First-principles data

Task: estimate the r2SCAN+U result for Cs2Mn(SO4)F3 [P21/c, #14].
Answer: oxygen 2p occupation number per atom 4.9, VBM-referenced center of mass of the occupied O 2p partial DOS -3.19 eV, fluorine 2p occupation number per atom 5.7 and VBM-referenced center of mass of the occupied F 2p partial DOS -3.62 eV

Q: What does r²SCAN give for Ag3Zn [I4/mmm]?
A: The silver 4d occupation number per atom is 9.9, the normalized first moment of the occupied Ag 4d projected density of states about EF is -5.04 eV, the zinc 3d occupation number per atom is 10 and the normalized first moment of the occupied Zn 3d projected density of states about EF is -7.71 eV.

Task: estimate the r²SCAN result for Lu3Mg2CrS8 [R-3m, #166].
Answer: lutetium 5d occupation number per atom 1.9, lutetium 4f occupation number per atom 14, VBM-referenced center of mass of the occupied Lu 4f partial DOS -3.53 eV, chromium 3d occupation number per atom 4.6, VBM-referenced center of mass of the occupied Cr 3d partial DOS -1.79 eV and sulfur 3p occupation number per atom 4.9

Q: What does r2SCAN+rVV10 give for C10H10N4O4S2 [P21/c]?
A: The nitrogen 2p occupation number per atom is 3.9, the VBM-referenced center of mass of the occupied N 2p partial DOS is -6.55 eV, the sulfur 3p occupation number per atom is 3.8 and the VBM-referenced center of mass of the occupied S 3p partial DOS is -4.25 eV.

Task: estimate the r²SCAN result for CrCoRh2 [I4/mmm].
Answer: chromium 3d occupation number per atom 4.9, normalized first moment of the occupied Cr 3d projected density of states about EF -2.31 eV, cobalt 3d occupation number per atom 7.6, normalized first moment of the occupied Co 3d projected density of states about EF -2.97 eV, rhodium 4d occupation number per atom 8.3 and normalized first moment of the occupied Rh 4d projected density of states about EF -3.01 eV

Task: estimate the r2SCAN+rVV10 result for SrAuBi2 [Cmcm].
Answer: gold 5d occupation number per atom 9.7, normalized first moment of the occupied Au 5d projected density of states about EF -4.78 eV, bismuth 6s occupation number per atom 1.9, normalized first moment of the occupied Bi 6s projected density of states about EF -11.01 eV, bismuth 6p occupation number per atom 3.6 and normalized first moment of the occupied Bi 6p projected density of states about EF -2.85 eV

Task: estimate the r2SCAN+rVV10 result for C10H14N2O4 [P-1, #2].
Answer: nitrogen 2p occupation number per atom 3.5 and VBM-referenced center of mass of the occupied N 2p partial DOS -6.20 eV

Q: What does r²SCAN give for Rb2Tl3NpO6 [C2/m, #12]?
A: The rubidium 4p occupation number per atom is 5.9, the VBM-referenced center of mass of the occupied Rb 4p partial DOS is -9.97 eV, the thallium 6s occupation number per atom is 1.7, the VBM-referenced center of mass of the occupied Tl 6s partial DOS is -3.73 eV, the thallium 6p occupation number per atom is 0.7 and the VBM-referenced center of mass of the occupied Tl 6p partial DOS is -2.51 eV.

Q: What does r2SCAN+rVV10 give for C14H13N3O [P21, #4]?
A: The nitrogen 2p occupation number per atom is 3.1 and the VBM-referenced center of mass of the occupied N 2p partial DOS is -4.71 eV.

Q: What does r²SCAN give for K2CdF4 [Pbam, #55]?
A: The potassium 3p occupation number per atom is 6.0, the VBM-referenced center of mass of the occupied K 3p partial DOS is -10.01 eV, the cadmium 4d occupation number per atom is 10, the VBM-referenced center of mass of the occupied Cd 4d partial DOS is -4.86 eV, the fluorine 2p occupation number per atom is 5.8 and the VBM-referenced center of mass of the occupied F 2p partial DOS is -1.31 eV.

Q: What does r²SCAN give for La2AuAl2 [C2/m]?
A: The lanthanum 5d occupation number per atom is 2.2, the normalized first moment of the occupied La 5d projected density of states about EF is -1.76 eV, the lanthanum 4f occupation number per atom is 0.1, the normalized first moment of the occupied La 4f projected density of states about EF is -1.30 eV, the gold 5d occupation number per atom is 9.5 and the normalized first moment of the occupied Au 5d projected density of states about EF is -4.99 eV.

Q: What does r²SCAN give for MgPt3 [I4/mmm]?
A: The platinum 5d occupation number per atom is 9.1 and the normalized first moment of the occupied Pt 5d projected density of states about EF is -3.35 eV.

Q: What does r²SCAN give for Y8NiZn2 [C2/m]?
A: The yttrium 4d occupation number per atom is 2.2, the normalized first moment of the occupied Y 4d projected density of states about EF is -1.34 eV, the nickel 3d occupation number per atom is 8.8, the normalized first moment of the occupied Ni 3d projected density of states about EF is -2.12 eV, the zinc 3d occupation number per atom is 9.9 and the normalized first moment of the occupied Zn 3d projected density of states about EF is -7.26 eV.

Q: What does r²SCAN give for Y4Pd12Zn [Im-3m, #229]?
A: The yttrium 4d occupation number per atom is 1.9, the normalized first moment of the occupied Y 4d projected density of states about EF is -2.89 eV, the palladium 4d occupation number per atom is 9.4, the normalized first moment of the occupied Pd 4d projected density of states about EF is -2.92 eV, the zinc 3d occupation number per atom is 10 and the normalized first moment of the occupied Zn 3d projected density of states about EF is -7.19 eV.

Task: estimate the r²SCAN result for Hf4Mn7Ge6 [Im-3m, #229].
Answer: germanium 4p occupation number per atom 3.2 and normalized first moment of the occupied Ge 4p projected density of states about EF -3.61 eV

Q: What does r²SCAN give for YbGa5 [I4/mmm, #139]?
A: The gallium 4p occupation number per atom is 2.1 and the normalized first moment of the occupied Ga 4p projected density of states about EF is -3.95 eV.